Simulation summary

At the RPA@r²SCAN level, cubic TaW₂Ru (No. 225) shows a formation energy per atom of 0.12 eV/atom.
At the vdW-DF-cx level, trigonal RbFeO₆I (No. 149) shows a magnetization M of 0.22 μ_B/atom.
At the r²SCAN+rVV10 level, the TaN(112̄0) (P6̄2m)/tetragonal K₂HgO₂(001) interface shows a shortest film–substrate distance of 2.82 angstrom.
At the r2SCAN level, PtGeSe (P213) shows a Pugh's ratio B/G of 1.72, a vl of 4.82 km s⁻¹, a shear wave velocity of 2.76 km s⁻¹, an average sound velocity of 3.06 km s⁻¹, a θ_Debye of 344 K and a minimum phonon thermal conductivity of 0.82 W m⁻¹ K⁻¹.
According to r2SCAN, the (110) surface of Sr2RhO5 (Pna21) (remark: may be polar) has a surface energy per unit area of 0.65 J/m².
According to HISS, the point defect Sn_Ti (site 2 of 2) in Ni3Ti-type TiPd₃ (1 in 12) has a density of states within about 0.4 eV of the Fermi energy of 0.222 states/eV per atom.
According to HSE06, rhombohedral La₃Mn₂Sb₃O₁₄ (No. 166) has a max. atomic moment of 4.29 Bohr magnetons, a magnetization of 0.00 T and an energy of the lowest non-ferromagnetic order relative to the ferromagnetic state of -1 meV per magnetic atom.
At the r²SCAN + spin-orbit coupling level, hexagonal Ni₇Ge (No. 187) shows a net spin magnetization of 0.50 T.
At the r2SCAN level, Ti2MoB (Cmcm) shows a bulk modulus B of 174 GPa.
At the HSE06 level, cubic Cs₂TlAlF₆ (No. 225) shows a calculated energy gap of 6.73 eV.
According to r2SCAN, monoclinic Zr(PO₄)F (No. 15) has a number of 2p electrons per fluorine atom in filled states of 5.5 and a fluorine 2p band centre (filled states only, valence band top at zero) of -4.19 eV.
According to r²SCAN+rVV10, hexagonal KSnSb (No. 186) (at 600 K) has a lattice thermal conductivity κL in the a direction of 1.2 W m⁻¹ K⁻¹, a κph ∥ b of 1.2 W m⁻¹ K⁻¹ and a κph ∥ c of 0.76 W m⁻¹ K⁻¹.
According to r²SCAN + spin-orbit coupling, hole carriers in cubic LiZnSb (remark: The undoped crystal's own electrons and holes change the coefficient by 10 μV/K or more up to 10¹⁸ per cm³ at 900 K, and the second set's often at heavier doping and lower temperature too. Those values hang on the gap, and on giving electrons and holes the same relaxation time. r2SCAN usually makes a gap too narrow. HSE06 gives these bands a gap of 1.17 eV) has a maximum PF/τ at 300 K of 4.5 ×10¹⁰ W/(m K² s), a maximum PF/τ at 600 K of 16 ×10¹⁰ W/(m K² s) and a maximum PF/τ at 900 K of 35 ×10¹⁰ W/(m K² s).
At the r2SCAN level, hexagonal Ru₂P (No. 189) shows a first-neighbor distance r(Ru–P) of 2.23 angstrom.
According to r2SCAN, monoclinic Fe₃Se₄S₂ (No. 6) has an energy above hull (E_hull) of 47 meV atom⁻¹, a cohesive energy of 3.68 eV/atom and a density of 6.52 g/cc.
According to r²SCAN+U, monoclinic Na₃V(CO₃)(PO₄) (No. 11) has a principal EFG component Vzz at the P site of -0.183 ×10²¹ V/m² and an EFG asymmetry parameter η at the P site of 0.00.
At the r2SCAN level, tetragonal YCoCH (No. 131) shows a max. atomic moment of 1.06 Bohr magnetons, a magnetization of 0.00 T, an absolute DOS spin polarization at EF of 0.00 % and an energy of the lowest non-ferromagnetic order relative to the ferromagnetic state of -46.8 meV per magnetic atom.
At the r²SCAN + spin-orbit coupling level, negative charge carriers (e⁻) in triclinic LiH₄IO₆·H₂O (No. 2) shows a Seebeck coefficient at 900 K and a carrier concentration of 1e+18 cm⁻³ of -612 uV/K, a Seebeck coefficient at 900 K and a carrier concentration of 1e+19 cm⁻³ of -414 uV/K, a Seebeck coefficient at 900 K and a carrier concentration of 1e+20 cm⁻³ of -223 uV/K and a Seebeck coefficient at 900 K and a carrier concentration of 1e+21 cm⁻³ of -67 uV/K.
At the HSEsol level, cubic TiPo₃O₈ (No. 206) shows a high-frequency dielectric constant of 5.89, a lowest zone-centre optical mode frequency of 60 cm⁻¹ and an ω_max(Γ) with LO–TO splitting of 799 cm⁻¹.
At the PBEsol level, trigonal CsScMnI₆ (No. 149) shows an atomic volume of 45.0 Å3/atom.
At the r²SCAN+rVV10 level, orthorhombic Rb₄Au₂SbP (No. 38) shows an atomic volume of 33.7 Å3/atom.
At the r2SCAN level, the orthorhombic Ga₉Ge₂BiAs₆ (100) surface (No. 44) shows a surface energy per unit area of 0.64 J/m².
At the mBJ level, Sr2LuO3F (P4/nmm) shows a calculated energy gap of 4.60 eV.
According to r²SCAN+rVV10 with HSE06 band edges, the point defect V_Hg in cubic ordered Mg₀.₇₅Hg₀.₂₅Te (No. 215) (in the growth that favours it most) has a defect formation energy of the +2 charge state for EF at the valence band edge of 1.50 eV, a defect formation energy of the -1 charge state for EF at the valence band edge of 2.76 eV and a defect formation energy of the -2 charge state for EF at the valence band edge of 3.88 eV.